We ran DFT (r2SCAN) on Sr2Ag2In (space group C2/m, monoclinic) and found that its ΔE_hull is 47 meV/atom, its cohesive energy per atom is 2.70 eV/atom, its density of states at the Fermi level is 0.65 per eV per atom, its band value of the electronic specific heat coefficient is 7.65 mJ/(mol K²) and its ρ is 5.68 g/cm3.

When MgFeO3 (space group Pnma, orthorhombic) is calculated with r2SCAN+U, the ΔE_hull is 129 meV/atom, the density of states at the Fermi level is 0.13 per eV per atom, the band value of the electronic specific heat coefficient is 1.50 mJ/(mol K²) and the ρ is 4.49 g/cm3.

We ran DFT (r2SCAN) on MgNbPd4 (space group C2/m) and found that its ΔE_hull is 79 meV/atom, its cohesive energy per atom is 4.55 eV/atom, its density of states at the Fermi level is 0.49 per eV per atom, its band value of the electronic specific heat coefficient is 6.96 mJ/(mol K²) and its ρ is 9.67 g/cm3.

We ran DFT (r2SCAN) on MgRhAl2 (space group Cmcm, orthorhombic) and found that its ΔE_hull is 58 meV/atom, its cohesive energy per atom is 4.19 eV/atom, its density of states at the Fermi level is 0.38 per eV per atom, its band value of the electronic specific heat coefficient is 3.52 mJ/(mol K²) and its ρ is 4.50 g/cm3.

We ran DFT (r2SCAN) on BaMnCoP2 (space group I-4m2, tetragonal) and found that its ΔE_hull is 68 meV/atom, its cohesive energy per atom is 4.24 eV/atom, its density of states at the Fermi level is 0.38 per eV per atom, its band value of the electronic specific heat coefficient is 4.40 mJ/(mol K²) and its ρ is 5.40 g/cm3.

We ran DFT (r2SCAN) on ScMnPd2 (space group Fm-3m, cubic) and found that its ΔE_hull is 14 meV/atom, its cohesive energy per atom is 4.58 eV/atom, its density of states at the Fermi level is 0.53 per eV per atom, its band value of the electronic specific heat coefficient is 5.04 mJ/(mol K²) and its ρ is 7.91 g/cm3.

When Hf3TiFe8 (space group R3m, rhombohedral) is calculated with DFT (r2SCAN), the ΔE_hull is 1 meV/atom, the cohesive energy per atom is 5.34 eV/atom, the density of states at the Fermi level is 0.53 per eV per atom, the band value of the electronic specific heat coefficient is 14.9 mJ/(mol K²), the ρ is 10.04 g/cm3 and the spin-orbit-corrected formation energy per atom is -0.250 eV/atom.

We ran DFT (r2SCAN) on PuRhAsH (space group P4/nmm, tetragonal) and found that its ΔE_hull is 0.0 meV/atom, its cohesive energy per atom is 4.37 eV/atom, its density of states at the Fermi level is 0.53 per eV per atom, its band value of the electronic specific heat coefficient is 5.00 mJ/(mol K²), its ρ is 11.59 g/cm3 and its spin-orbit-corrected formation energy per atom is -0.887 eV/atom.

When BaSrPtAu (space group P3m1, trigonal) is calculated with DFT (r2SCAN), the ΔE_hull is 43 meV/atom, the cohesive energy per atom is 4.05 eV/atom, the density of states at the Fermi level is 0.41 per eV per atom, the band value of the electronic specific heat coefficient is 3.84 mJ/(mol K²), the ρ is 8.32 g/cm3 and the spin-orbit-corrected formation energy per atom is -0.793 eV/atom.

When VNi14Zn (space group P4/mmm) is calculated with DFT (r2SCAN), the ΔE_hull is 37 meV/atom, the cohesive energy per atom is 4.52 eV/atom, the density of states at the Fermi level is 1.01 per eV per atom, the band value of the electronic specific heat coefficient is 38.1 mJ/(mol K²) and the ρ is 9.06 g/cm3.

When FeCo4Pt3 (space group Immm, orthorhombic) is calculated with DFT (r2SCAN), the ΔE_hull is 42 meV/atom, the cohesive energy per atom is 5.24 eV/atom, the density of states at the Fermi level is 0.64 per eV per atom, the band value of the electronic specific heat coefficient is 12.08 mJ/(mol K²), the ρ is 14.13 g/cm3 and the spin-orbit-corrected formation energy per atom is -0.153 eV/atom.

We ran DFT (r2SCAN) on Y4Ni11In20 (space group C2/m, monoclinic) and found that its ΔE_hull is 11 meV/atom, its cohesive energy per atom is 3.66 eV/atom, its density of states at the Fermi level is 0.38 per eV per atom, its band value of the electronic specific heat coefficient is 31.5 mJ/(mol K²) and its ρ is 8.31 g/cm3.